First-principles data

PBEsol predicts that BeMnSe$_2$ (I$\bar{4}$2d) has a ΔH$_f$ of -0.54 eV/atom. r²SCAN predicts that KTl3(CO3)4 (R32) has an electron occupation of the 2p subshell per carbon atom of 1.4, a centre of gravity of the occupied C 2p states with respect to the Fermi energy of -7.31 eV, an electron occupation of the 2p subshell per oxygen atom of 4.7 and a centre of gravity of the occupied O 2p states with respect to the Fermi energy of -4.70 eV. r²SCAN predicts that HfP$_2$O$_7$ (P$\bar{1}$) has an energy separation between the two highest valence bands of 0.00 eV. r²SCAN predicts that ReAu$_{11}$Bi$_6$Sb$_{12}$Te$_6$ (P$\bar{3}$) has a calculated density of 10.17 g cm⁻³, an E$_{compound}$ − E$_{competing}$ phases of 85 meV/atom, a cohesive energy per atom of 2.88 eV/atom and an electronic density of states at the Fermi level N(E$_F$) of 0.41 per eV per atom. PBEsol predicts that Na$_2$InPb (F$\bar{4}$3m) (on the lattice of Na2CdPb) has an electronic density of states near the Fermi level (within about 0.2 eV) of 0.577 states/eV per atom and an average v$_F$ of 6.847 10⁵ m/s. HSE06 predicts that a native yttrium interstitial in Y$_6$TeO$_{12}$ (R$\bar{3}$) has a (3+/+) thermodynamic transition level above the valence band edge of 2.43 eV and a (3+/+) thermodynamic transition level below the conduction band edge of 2.32 eV. r²SCAN predicts that Ni$_4$PdAu (F$\bar{4}$3m) has an electron occupation of the 3d subshell per nickel atom of 8.8, a centre of gravity of the occupied Ni 3d states with respect to the Fermi energy of -1.84 eV, an electron occupation of the 4d subshell per palladium atom of 9.4, a centre of gravity of the occupied Pd 4d states with respect to the Fermi energy of -2.78 eV, an electron occupation of the 5d subshell per gold atom of 9.7 and a centre of gravity of the occupied Au 5d states with respect to the Fermi energy of -4.70 eV. r²SCAN predicts that the Ca$_3$Ga$_2$O$_6$ (1 1 1) surface (P2$_1$/c) has an E$_{vac}$ − E$_{VBM}$ of 5.43 eV. HSE06 predicts that Rb$_2$NaFeO$_4$ (C2) has a largest absolute integrated magnetization in any Fe atomic sphere of 2.33 Bohr magnetons and a largest absolute integrated magnetization in any O atomic sphere of 0.14 Bohr magnetons. LDA gives MgIrSn2 (Cmcm) a mean atomic volume of 19.9 Å³/atom. r2SCAN+rVV10 predicts that PbSbF$_7$ (P$\bar{1}$) has an electron occupation of the 5p subshell per antimony atom of 0.8, an occupied Sb 5p band centre relative to the VBM of -4.91 eV, an electron occupation of the 2p subshell per fluorine atom of 5.6 and an occupied F 2p band centre relative to the VBM of -2.69 eV. r2SCAN shifted to the HSE06 gap gives Rb2Zr(AsO4)2 (P-3) a refractive index extrapolated to infinite wavelength of 1.64, an electronic dielectric constant of 2.70, a RI at 589 nm of 1.66, a long-wavelength Δn of 0.000, a double refraction for 589 nm light of 0.000 and an Abbe's number of 47. HSE06 predicts that NiAs-type VS has a lowest q = 0 optical phonon frequency ν$_{opt}$ (minus sign if imaginary) of 180.2 cm⁻¹. r2SCAN+rVV10 and r2SCAN predicts that ordered Cd$_{0.5}$Zn$_{0.5}$Se (Cm) has an electron Fröhlich parameter α$_e$ of 0.374, a polaron binding energy E$_{pol}$ (electron) of 10 meV, a polaronic electron mass of 0.12 m_e, a hole Fröhlich coupling constant of 0.809, an E$_b$ (hole polaron) of 23 meV and an average ħω_LO of 28 meV. r2SCAN with HSE06 band edges gives YZn/4H-SiC (000$\bar{1}$) (remark: this method failed its lab check) an E$_c$ − E$_F$ at the interface of 2.24 eV and an E$_F$ − E$_v$ at the interface of 0.90 eV. r2SCAN + SOC predicts that electron transport in CaBi$_2$O$_4$ (C2/m) has a (PF/τ)_max (300 K) of 3.6 ×10¹⁰ W/(m K² s), a (PF/τ)_max (600 K) of 9.9 ×10¹⁰ W/(m K² s) and a (PF/τ)_max (900 K) of 18 ×10¹⁰ W/(m K² s).